Task: estimate the r²SCAN+D3(BJ)-ATM result for Ca$_2$V$_2$O$_7$(110) (C2/m, no. 12) (slab thickness = 5.6 Å).
Answer: surface energy 0.76 J/m²

Task: estimate the DFT-HSE06 result for PrAsS (Pnma, no. 62).
Answer: undoped conductivity over relaxation time (300 K) 2.0 ×10¹⁸ per Ω m s, undoped conductivity over relaxation time (600 K) 6.6 ×10¹⁸ per Ω m s and undoped conductivity over relaxation time (900 K) 11 ×10¹⁸ per Ω m s